Calculations on Al4GaHgSe8 (F-43m, cubic) with PET-OMat-S (machine-learned potential) yield a unit-cell volume (Z = 4) of 1319 Å³ and a volume per atom of 23.55 Å³.